charge-neutral OV centre in cubic (3C) SiC subjected to (+0.2, +0.2, −1)% strain by r2SCAN => zero-phonon transition energy 1.419 eV, radiative decay time 22.2 ns, z component of the Stark dipole -1.47 D